{"compound": "CdI2-type TiCl2", "method": "r2SCAN+rVV10", "maximum local magnetic moment [μ_B]": 1.40, "saturation magnetization [T]": 0.00, "E(lowest non-FM order) − E(FM) [meV per magnetic atom]": -77}
{"compound": "Na3PO3Se", "space_group": "R3c", "method": "r2SCAN+rVV10", "total magnetic moment per atom [μ_B/atom]": 0.00}
{"compound": "spinel LiCrGeO4", "space_group": "Imma", "system": "element: Li", "method": "r2SCAN+U", "energy above hull (E_hull) of the Li-free host framework [meV per atom]": 235}
{"compound": "SrSnN", "space_group": "P4/nmm", "method": "PBEsol", "E_form [eV atom⁻¹]": -0.55}
{"compound": "(110) MnFeNi surface", "space_group": "I4mm", "system": "6.9 Å film", "method": "r2SCAN+rVV10", "remark": "not the ground state", "N(E) within ~0.2 eV of EF [states/eV per atom]": 0.666, "spin polarization near EF [%]": -41.97, "highest spin moment of any atom [μ_B]": 3.903}
{"compound": "t-ZrO2", "system": "-1.5% biaxial strain in the (001) plane", "measured": "unstrained ZrO2 (tetragonal, P42/nmc): static permittivity = 26 (ceramic, 298 K, at 100 kHz)", "method": "PBE", "static dielectric constant ε0": 53.6}
{"compound": "LuHSe", "space_group": "P-6m2", "method": "r2SCAN+rVV10", "ρ_calc [g/cm^3]": 9.17, "energy above the convex hull of competing phases [meV per atom]": -109}
{"compound": "TaNb4Sb2Te2", "space_group": "Cm", "method": "r2SCAN+rVV10", "ρ_calc [g/cm^3]": 9.01, "energy above the convex hull of competing phases [meV per atom]": 30, "cohesive energy per atom [eV atom⁻¹]": 5.46, "density of states at the Fermi level [per eV per atom]": 0.52}
{"compound": "CaYBC2", "space_group": "P21/m", "method": "r2SCAN", "atomic volume [Å^3/atom]": 14.8}
{"compound": "LiMgBO3", "space_group": "P63/m", "method": "r2SCAN", "E_form [eV atom⁻¹]": -2.70}
{"compound": "ScTaO3F2", "space_group": "Pba2", "method": "PBE0", "calculated smallest valence-to-conduction band separation at the same k-point [eV]": 5.83, "calculated Eg^SOC [eV]": 5.07, "ρ_calc [g/cm^3]": 5.65}
{"compound": "TaNb2Ru3", "space_group": "P4/mmm", "method": "r2SCAN", "N(E) within ~0.2 eV of EF [states/eV per atom]": 0.978}
{"compound": "CuMn4Ti3O12", "space_group": "P1", "method": "r2SCAN", "E_form [eV atom⁻¹]": -2.48}
{"compound": "CuGaSe2, doped with 10^18.5 cm⁻³ Na, grown at 600 °C with anion share 1 and copper share 1", "method": "VASP (PBEsol with hybrid band edges)", "log₁₀ of the valence-band hole concentration in cm⁻³": 17.70, "log10 of the compensating charge density in e/cm³": 19.79, "supersaturation Δμ [eV]": -0.0766}
{"compound": "Ti2AuN", "space_group": "P63/mmc", "method": "r2SCAN+rVV10", "photon-energy span of the hyperbolic band [eV]": 0.00, "metric chroma (C*)": 3, "CIE L*": 78, "a* (+ red, − green)": -3, "yellowness (b*)": 1, "minimum plasma frequency over polarization directions [eV]": 2.22}
{"compound": "Y2TiSb3", "space_group": "R-3m", "method": "PBE", "atomic volume [Å^3/atom]": 27.4}